Simulation summary

| formula | space group | functional | bulk modulus [GPa] |
|---|---|---|---|
| ZnSc2O4 | Pnma | r2SCAN | 124 |
| orthorhombic Ca2Ni3B6 | Cmmm, #65 | r2SCAN | 166 |
| rhombohedral Na3NiCo3O8 | R-3m, #166 | r2SCAN+U | 137 |
| triclinic C2H10CeCl3O3 | P-1, #2 | r2SCAN+rVV10 | 21 |